Simulation summary

Within DFT (PBE), KZnLaH6 (space group P3m1) is found to have a cell volume V of 102.2 Å³ and a number of formula units Z of 1.
Within SevenNet-0 (machine-learned potential), Bi<sub>2</sub>S<sub>2</sub>Se (space group Immm, #71) is found to have a volume of the conventional unit cell (Z = 2) of 306.2 Å³.